{"formula": "BaPtZn₂Ge", "sg": "#107", "xc": "r2SCAN", "bulk modulus [GPa]": 74}
{"formula": "ZrMnFe", "sg": "P-4m2", "xc": "r2SCAN", "bulk modulus [GPa]": 102}
{"formula": "SrAg₈Ga₄", "sg": "#139", "xc": "r2SCAN", "bulk modulus [GPa]": 84}
{"formula": "HgZnGa₃As₃Se₂", "sg": "#31", "xc": "r2SCAN+rVV10", "bulk modulus [GPa]": 68}
{"formula": "Ni₃As₂ (trinickel diarsenide)", "sg": "#72", "xc": "r2SCAN", "bulk modulus [GPa]": 146}
{"formula": "KNaAu₂S₂", "sg": "#38", "xc": "MACE-MPA-0+D3(BJ) (machine-learned potential)", "bulk modulus [GPa]": 22}
{"formula": "C12H36Cl3CrO6S6", "sg": "R-3", "xc": "r2SCAN+rVV10", "bulk modulus [GPa]": 14}
{"formula": "YCuMgS₃", "sg": "#62", "xc": "r2SCAN", "bulk modulus [GPa]": 70}
{"formula": "Zr₂Co₂NiIr", "sg": "#12", "xc": "PBEsol", "bulk modulus [GPa]": 219}
{"formula": "Ba₄Ga₃Si", "sg": "#25", "xc": "r2SCAN", "bulk modulus [GPa]": 25}
{"formula": "MnNi5Sn2N2", "sg": "I4/mmm", "xc": "SevenNet-l3i5 (machine-learned potential)", "bulk modulus [GPa]": 156}
{"formula": "NaCuO₂ (sodium cuprate(III))", "sg": "#63", "xc": "r2SCAN+U", "bulk modulus [GPa]": 78}
{"formula": "Mn4GeSe2", "sg": "C2/m", "xc": "r2SCAN", "bulk modulus [GPa]": 30}
{"formula": "Sc₃Au₂Zn", "sg": "#123", "xc": "HSE06", "bulk modulus [GPa]": 94}
{"formula": "Ba8CuAu3", "sg": "R-3m", "xc": "r2SCAN+rVV10", "bulk modulus [GPa]": 13}
{"formula": "InGaMoO₆", "sg": "#102", "xc": "r2SCAN", "bulk modulus [GPa]": 202}